Computed values

compound, symmetry, theory, magnetisation μ0M in r2SCAN [T]
ThMnCoSn2, P4/nmm, DFT-r2SCAN, 0.00